Simulation summary

At the r2SCAN+rVV10 level, tetragonal ZnGeAs2(100) on a tetragonal ZnGeP2(100) substrate, lattice match 3 (remark: not checked against measurements) shows a barrier height for holes going from ZnGeAs2 to ZnGeP2 of 0.38 eV and a barrier height for electrons going from ZnGeP2 to ZnGeAs2 of -0.42 eV.
At the DFT (r2SCAN) level, Zr6AsS2 in Pnnm shows a calculated band gap of 0.00 eV.
At the DFT (PBEsol) level, ScRhAg2 in I4/mmm shows an electronic DOS in a window of about ±0.2 eV centered on the Fermi energy of 0.368 states/eV per atom, an average Fermi velocity of 4.817 10⁵ m/s, a shear modulus (VRH average) of 55.18 GPa, an isotropic Young's modulus in the Voigt–Reuss–Hill (VRH) scheme of 146.3 GPa, a c11 of 191.6 GPa and a c12 of 148.7 GPa.
According to WC, CrNi6Sb in P4/mmm has an electronic DOS in a window of about ±0.2 eV centered on the Fermi energy of 1.041 states/eV per atom, a spin polarization P close to the Fermi level of 53.82 % and a maximum spin magnetic moment on a single atom of 2.258 Bohr magnetons.
At the DFT (r2SCAN) level, Sc3TaFe8 in R3m shows a μ0M of 0.96 T and a degree of spin polarisation at the Fermi energy of 0.0 %.
At the DFT (PBEsol) level, Fe3Mn2Pt4Cu3 in P2/m shows a theoretical density of 13.39 g/cm³, a mean nearest-neighbour distance of 2.576 Å, an a-axis length of 5.267 Å, a unit cell dimension b of 3.723 Å, a lattice parameter c of 8.208 Å and an interaxial angle β in the conventional cell of 105.8 deg.
At the DD-r2SCANH+SOC level, Cs3Ag2Cl2Br3 in I4/mmm (uniaxially strained by +2% along [110], zero transverse strain) shows a calculated band gap of 5.38 eV.
According to r2SCAN+rVV10, a (101)-oriented surface of Sb2F7 in P21/m (outermost layer F, subsurface 3 F) has a shift of the outer F atoms toward the vacuum, relative to the slab midplane of 0.15 Å.
According to DFT (r2SCAN), KTl2BrF2 in P21/m has an electronic band gap at the r2SCAN level without SOC of 3.16 eV.
According to r2SCAN+rVV10, C8H8Br in C222 has a volume of 11.0 Å³ per atom.
According to DFT (r2SCAN), CaSc2Cu9 in R-3m has a total magnetic moment per atom of 0.00 μ_B/atom.
According to DFT (PBEsol), FeIr4Ge3 in P4/mmm has a total magnetic moment per atom of 0.40 μ_B/atom.
According to r2SCAN+rVV10, I4/mcm Ta2Ni(110) on Fm-3m Ni(111) has a work of separation per unit area of 5.62 J m⁻², a shortest distance across the interface of 2.48 Å and a Φ(Ta2Ni) − Φ(Ni) of -0.980 eV.
At the DFT (r2SCAN) level, Cu2MgSbS4 in I-42m shows an absorption cross section per particle volume (C_abs/V) for a small sphere immersed in water, 400 to 700 nm of 8.1 μm²/μm³ and an absorption cross section per particle volume (C_abs/V) for a small sphere immersed in water, 700 to 1350 nm of 5.2 μm²/μm³.
According to DFT (r2SCAN), Ti6In2CO in Fm-3m has a volume scaling exponent of the magnetic moment of 3.66.
According to r2SCAN+rVV10 with HSE06 band edges, a chlorine vacancy defect in C8H14ClGaN6S2 in P-1 (in equilibrium with the host's decomposition products) has a midgap formation energy of 0.93 eV.
According to r2SCAN+rVV10 with HSE06 band edges, a sulfur vacancy defect in Ba2SeS in R-3m (remark: further charges may be stable) has a no-phonon line energy for hole trapping by the defect in charge state +1 of 1.53 eV, a Franck–Condon shift for hole capture at charge +1 of 0.57 eV, a mean phonon energy of the q → q + 1 hole-capture transition with q = +1 of 16 meV, a Huang–Rhys factor S (lower bound, hole capture, q = +1) of 34.8, a classical activation barrier to radiationless hole capture at a centre of charge +1 of 0.41 eV and a PL band maximum ħω_max for radiative capture of a VBM hole in charge state +1 of 0.96 eV.
According to optB88-vdW, Pt2SiGe3 in P3m1 has a lowest zone-centre optic mode frequency (negative when imaginary) of 26.40 cm^-1.
At the DFT (r2SCAN) level, Ti4AgC3 in P63/mmc shows a plasma frequency of 2.90 eV, a square root of the mean-square Fermi velocity of 3.00 ×10⁵ m/s, an electrical resistivity times electron MFP of 19.2 ×10⁻¹⁶ Ω m², a minimum plasma frequency of 2.79 eV, a largest principal value of ωp of 3.11 eV and a resistivity × MFP along the best axis of 17.2 ×10⁻¹⁶ Ω m².
At the r2SCAN+rVV10 level, tetragonal Hf2Si(001)/cubic TiC(100), lattice match 2 shows a work of separation per unit area of 3.89 J m⁻², a shortest distance across the interface of 2.18 Å and a Φ(Hf2Si) − Φ(TiC) of -0.391 eV.
At the DFT (r2SCAN) level, Sc2CSe in P63/mmc shows a Vzz at the Sc nucleus of 0.40 ×10²¹ V/m², a quadrupole asymmetry parameter for scandium of 0.00, an absolute value of eQV_zz/h at the scandium nucleus of 2.10 MHz, a position of the highest-frequency peak in the scandium NQR spectrum of 0.450 MHz, a Vzz at the C nucleus of 0.27 ×10²¹ V/m² and a quadrupole asymmetry parameter for carbon of 0.00.
At the DFT (r2SCAN) level, WCrSi4 in P4/mmm shows a mean Bader basin volume V_Bader of W of 14.8 Å3, a mean Bader basin volume V_Bader of Cr of 10.4 Å3 and a mean Bader basin volume V_Bader of Si of 12.6 Å3.
According to hybrid DFT (HSE06), Nb5MoSn2 in P-4m2 (-3% biaxial strain in the (001) plane) has a calculated band gap of 0.00 eV.
In experiments on unstrained NiMn (L1_0, P4/mmm), the band gap is 0 eV (a metal, no gap). At the DFT (PBEsol) level, β-NiMn (-2% strain applied along the [001] axis) shows a calculated band gap of 0.00 eV.